w-boron nitride (space group P6_3mc, hexagonal) by r2SCAN+D3(BJ) -> total energy per atom referenced to the zinc-blende (B3) structure 19.75 meV/atom
rock-salt CdS (space group Fm-3m) by GGA-PBE -> total energy per atom referenced to the zinc-blende (B3) structure 140.0 meV/atom